HSE06 gives Au substituting for Cr in cubic chromium mononitride (substitution level 1/16) (remark: not the ground state; doubtful: the cell isn't fully relaxed) a substitutional energy of 6.88 eV.
r²SCAN+rVV10 with HSE06 band edges predicts that F on O's site in TeOF2 [P21] (site 2a at 0.2 0.54 0.94) (remark: further charges may be stable) has an ε(+/-) − Ev of 3.53 eV and an Ec − ε(+/-) of 2.16 eV.
r2SCAN gives BiSc2IrO8 [Cmmm] (at 600 K) a κL along a in a single 100 nm grain of 5.0 W m-1 K-1, a lattice thermal conductivity along the b axis within a single 100 nm grain of 4.2 W m-1 K-1 and a κL ∥ c (within one 100 nm grain) of 8.6 W m-1 K-1.
PBEsol gives Ga4NPSb2 [R3m] a V/N of 21.9 Å^3/atom.
r²SCAN+rVV10 predicts that the (001) facet of Pt5ZnAs [P4/mmm] has a work function Φ of 5.32 eV.
r2SCAN predicts that Y8CoGa2 [C2/m] has a C11 of 73.9 GPa, a C12 of 34.4 GPa, a C13 of 38.4 GPa, a C22 of 83.9 GPa, a C23 of 39.0 GPa and a C33 of 78.0 GPa.
r²SCAN+rVV10 and r²SCAN predicts that antimony pentafluoride [C2/c] has a frequency ω of the strongest infrared-active mode of 464 cm-1, an intensity of the strongest IR band of 268 km/mol, a total IR intensity of 1126 km/mol and a highest polar LO phonon frequency of 749 cm-1.
r²SCAN+U gives AlWO4 [C2/m] a ΔHf of -2.67 eV/atom.
r²SCAN+U predicts that BaNdMn2O5 [P4/mmm] has an unscreened free-electron (Drude) plasma energy of 2.64 eV, a lowest unscreened intraband plasma energy over electric-field directions of 0.03 eV, a lowest volume plasmon energy Ep of 1.49 eV, an interband absorption onset energy of 3.02 eV, a photon-energy span of the clear window above the plasmon of 1.53 eV and a solar absorptance of an opaque sample of 73 %.
r²SCAN+rVV10 with HSE06 band edges predicts that Zr substituting for W in 2H-tungsten disulphide (remark: further charges may be stable) has a number of unpaired electrons (q = 0) of 0.00, a number of unpaired electrons (q = -1) of 1 and a number of unpaired electrons (q = -2) of 0.00.
r²SCAN+rVV10 with HSE06 band edges predicts that F substituting for O in ZnMoTeO6 [P21212] (4c site (0.22, 0.67, 0.11), most favorable growth conditions for this defect) has a defect formation enthalpy with the Fermi energy at midgap of 0.21 eV.
PBEsol gives a neutral H interstitial in Ti2RuRh [Fm-3m] (32 atoms per supercell) an electronic DOS in a window of about ±0.4 eV centered on the Fermi energy of 0.866 states/eV per atom.
r2SCAN predicts that vanadium dissolved at low concentration in TiW3 [Fm-3m] (remark: it replaces Ti; with a chemical potential of 0.0 eV for the replaced atom) has an enthalpy of solution from the pure element of -0.19 eV.
r²SCAN+rVV10 gives BiInS [Pnma] a V/N of 28.8 Å^3/atom.
r2SCAN gives Hf4CuAg [P4/mmm] a small-sphere absorption in water over the 400–700 nm range of 12 μm²/μm³ and a small-sphere absorption in water over the 700–1350 nm range of 5.1 μm²/μm³.
PBEsol predicts that Fe3In4 [C2/m] has a density of 8.724 g/cc, a mean NN distance of 2.615 Å, a lattice parameter along the a axis of 10.46 Å, a b lattice parameter of 8.356 Å, a c lattice constant of 8.406 Å and an angle β between the conventional lattice vectors a and c of 103.0 °.
r2SCAN gives the (120) surface of Hg8Cd7RhO16 [C2/m] a work function Φ of 3.86 eV.
r²SCAN with HSE06 band edges gives C vacancy in Mg2B24C [P-4n2] (remark: further charges may be stable) an ε(2+/0) − Ev of 0.94 eV, an Ec − ε(2+/0) of 2.45 eV, an ε(0/-) − Ev of 1.06 eV and an Ec − ε(0/-) of 2.33 eV.
r2SCAN predicts that PbAl2GeO6 [C2/c] has an effective mass of electrons at an angle of 11° to the crystallographic c axis of 0.77 m0, an effective electron mass at 11° to the a* axis of 1.6 m0 and an electron mass parallel to the b-axis of 3.6 m0.
r2SCAN predicts that VMoIrSi [F-43m] (remark: metallic, and in good metals electrons carry most of the heat) has a B/G ratio of 2.47, a longitudinal acoustic velocity of 6.10 km/s, a shear sound velocity of 3.13 km/s, a mean sound speed of 3.51 km/s, a characteristic Debye temperature Θ of 439 K and a glass limit of κ_lat of 1.2 W m-1 K-1.
PET-MAD-S 1.6 (machine-learned potential) gives Zr2NbMo3 [R-3m] a V/N of 18.9 Å^3/atom.
r2SCAN predicts that AgNi5Te8 [F-43m] has a small-sphere absorption in water over the 400–700 nm range of 25 μm²/μm³ and a small-sphere absorption in water over the 700–1350 nm range of 6.7 μm²/μm³.
r2SCAN predicts that ilmenite-type MgGeO3 [R-3] has a harmonic average of the effective mass of holes over crystal directions of 1.936 m0.
r2SCAN gives BaCuCrSe3 [P21/m] (T = 600 K) a cubic-to-harmonic force ratio in percent at classical thermal displacements of 28, a four-phonon percentage of the total scattering rate of heat-carrying phonons of 12 and a wave-like tunneling share of κL in percent of 15.